Task: estimate the HSE06 result for SrMg2InSn (space group I4mm).
Answer: lowest optical phonon at the zone centre (negative if imaginary) 72.46 cm⁻¹

Q: What does r²SCAN+D3(BJ) give for ordered SnS1.5Te0.25Se0.25 (space group Cm)?
A: The density of states within about 0.4 eV of the Fermi level is 0.071 states/eV per atom, the highest zone-centre vibration of the computed cell is 324.3 cm⁻¹ and the energy of mixing from Sn2S3Se and Sn2S3Te in the C2/m structure is 3.022 meV/atom.

Q: What does r²SCAN+rVV10 with HSE06 band edges give for Cu on Mg's site in Rb2Mg5As4 (space group Cmcm) (site 8g at 0.14 0.37 0.25, in the growth that favours it most) (remark: further charges may be stable)?
A: The formation energy with Fermi level in mid gap is 0.66 eV.

Task: estimate the r2SCAN result for AgIn3 (space group P4/mmm).
Answer: colour CIELAB (L*) 95, colour CIELAB (a*) 0.00, colour CIELAB (b*) -1 and colour CIELAB (C*) 1